First-principles data

Compound, Symmetry, Method, Result
CsAsP2Se7, "C2, no. 5", r2SCAN+rVV10, "electrons per atom (filled shells, Cs 5p) 6.0; band centre from the valence band top (filled shells, Cs 5p) -7.92 eV; electrons per atom (filled shells, As 4s) 2.0; band centre from the valence band top (filled shells, As 4s) -9.70 eV; electrons per atom (filled shells, As 4p) 2.6; electrons per atom (filled shells, P 3p) 3.0"
C13H11ClCuN3, "Cmc2_1, no. 36", r2SCAN+rVV10, "electrons per atom (filled shells, H 1s) 0.6; band centre from the valence band top (filled shells, H 1s) -7.11 eV; electrons per atom (filled shells, Cl 3p) 5.6; band centre from the valence band top (filled shells, Cl 3p) -3.53 eV"
BaCaCo2F8, P-1, r2SCAN+U, "electrons per atom (filled shells, Ba 5p) 5.9; band centre from the valence band top (filled shells, Ba 5p) -10.01 eV; electrons per atom (filled shells, Co 3d) 7.1; band centre from the valence band top (filled shells, Co 3d) -2.09 eV; electrons per atom (filled shells, F 2p) 5.8; band centre from the valence band top (filled shells, F 2p) -3.27 eV"
Au2MnAl, "P4/mmm, no. 123", r2SCAN meta-GGA, "electrons per atom (filled shells, Au 5d) 9.6; band centre from the Fermi level (filled shells, Au 5d) -5.58 eV; electrons per atom (filled shells, Mn 3d) 5.5; band centre from the Fermi level (filled shells, Mn 3d) -3.54 eV; electrons per atom (filled shells, Al 3p) 2.6; band centre from the Fermi level (filled shells, Al 3p) -4.52 eV"
SnNb2O6, R3m, r2SCAN meta-GGA, "electrons per atom (filled shells, O 2p) 4.8; band centre from the valence band top (filled shells, O 2p) -2.98 eV"
Zr8C4O3, "C2/m, no. 12", r2SCAN meta-GGA, "electrons per atom (filled shells, Zr 4d) 2.8; band centre from the Fermi level (filled shells, Zr 4d) -3.53 eV; electrons per atom (filled shells, C 2p) 3.3; band centre from the Fermi level (filled shells, C 2p) -3.73 eV; electrons per atom (filled shells, O 2p) 4.9; band centre from the Fermi level (filled shells, O 2p) -7.02 eV"
Mg2Ag7Al2, "Imm2, no. 44", r2SCAN meta-GGA, "electrons per atom (filled shells, Ag 4d) 9.8; band centre from the Fermi level (filled shells, Ag 4d) -5.39 eV; electrons per atom (filled shells, Al 3p) 2.9; band centre from the Fermi level (filled shells, Al 3p) -3.37 eV"
Ca2ScPt4Ga3, "P-4m2, no. 115", r2SCAN meta-GGA, "electrons per atom (filled shells, Sc 3d) 1.8; band centre from the Fermi level (filled shells, Sc 3d) -2.75 eV; electrons per atom (filled shells, Pt 5d) 9.1; band centre from the Fermi level (filled shells, Pt 5d) -3.74 eV; electrons per atom (filled shells, Ga 4s) 1.4; band centre from the Fermi level (filled shells, Ga 4s) -6.92 eV"